Computed values

orthorhombic Mo1 V1 W2 (Immm, #71)
functional: DFT (r2SCAN)
permittivity at 633 nm (ε1): -0.52
permittivity at 633 nm (ε2): 26

Ni4AuS8 (F-43m)
functional: DFT (r2SCAN)
nearest neighbours (Ni–S): 2.26 Å
nearest neighbours (Au–S): 2.37 Å

monoclinic Co1 Li3 Mn2 O6 (C2, #5)
functional: DFT (r2SCAN)
bulk modulus: 128 GPa

tetragonal Fe2 Sn1 Ti1 (P4/mmm, #123)
functional: DFT (r2SCAN)
sizes of spin moments (with spin-orbit coupling, Fe): 2.76 μB
sizes of spin moments (with spin-orbit coupling, Ti): 0.82 μB
net spin moment (with spin-orbit coupling): 4.24 μB per formula unit

tetragonal Cu2 Ni1 Pt1 (I-4m2, #119)
functional: r²SCAN+rVV10
volume: 12.1 Å³/atom

(1 0 0)-oriented monoclinic Mn1 S3 Zr1 surface (P2_1/m, #11), 13.9 Å thick
functional: PBEsol+SOC
density of states within about 0.2 eV of the Fermi level: 0.362 states/eV per atom
largest spin moment on one atom: 4.177 μB
largest orbital moment on one atom, in size: 0.007 μB

cubic O7 Pr2 Zr2 (Fd-3m, #227), at a temperature of 300 K
functional: DFT (r2SCAN)
frequency below which heat is carried (50%): 52 cm-1
frequency below which heat is carried (90%): 254 cm-1

orthorhombic Ca6 Cu1 Ga5 (Cmmm, #65)
functional: DFT (r2SCAN)
width of hyperbolic range: 0.00 eV
mean interband ε2 from 800 to 2500 nm: 20

trigonal Al2 Ir3 Mn1 (P-3m1, #164)
functional: DFT (r2SCAN)
shear modulus: 130 GPa
Young's modulus: 331 GPa
Poisson ratio: 0.27
density: 13.9 g/cm³
hydrostatic bulk modulus: 241 GPa
universal anisotropy index: 0.17

quadruple perovskite TmCu3Mn4O12 (Im-3)
functional: DFT (r2SCAN)
mean spins with what they induce (Mn): 2.49 μB

PtTe2/In2Se3-up van der Waals heterostructure
functional: r²SCAN+rVV10 with HSE06 band edges
remark: unreliable, as it has next to no gap; this method failed a lab check: barrier for holes
hole barrier from the lower sheet into the upper: -1.94 eV

monoclinic La1 O9 V3 (P2_1/m, #11), H_i, Δμ at the growth limit of lowest defect ΔH_f
functional: r²SCAN with HSE06 band edges
formation energy with Fermi level in mid gap: -0.04 eV

monoclinic Br4 Ca1 Pb1 (C2/m, #12)
functional: r²SCAN+rVV10
electrons per atom (filled shells, Pb 6s): 2.0
band centre from the valence band top (filled shells, Pb 6s): -6.41 eV
electrons per atom (filled shells, Pb 6p): 1.4
electrons per atom (filled shells, Br 4p): 5.5
band centre from the valence band top (filled shells, Br 4p): -1.76 eV

triclinic Ca1 Cd1 O6 Si2 (P-1, #2)
functional: r²SCAN shifted to the HSE06 gap
refractive index at 589 nm (at 35° from c): 1.68
refractive index at 589 nm (at 51° from b): 1.69
refractive index at 589 nm (at 10° from a): 1.70

tetragonal In2 Pd1 Sn1 Sr1 (I4mm, #107)
functional: DFT (r2SCAN)
elastic constant (C11): 93.0 GPa
elastic constant (C12): 26.5 GPa
elastic constant (C13): 54.0 GPa
elastic constant (C33): 99.0 GPa
elastic constant (C44): 22.4 GPa
elastic constant (C66): 26.8 GPa

tetragonal As3 Ir4 La2 P1 (P-4m2, #115)
functional: DFT (r2SCAN)
field gradient Vzz (La): -1.96 ×10²¹ V/m²
field gradient's asymmetry (La): 0.00
quadrupole coupling size (La): 9.77 MHz
highest NQR line (La): 2.09 MHz
field gradient Vzz (P): -2.07 ×10²¹ V/m²
field gradient's asymmetry (P): 0.00